Experimental results

Zn56.8Mg34.6Y8.6 (icosahedral quasicrystal (Bergman-type)) | measured | Sommerfeld coefficient 0.75 ×10⁻⁴ k_B/K per atom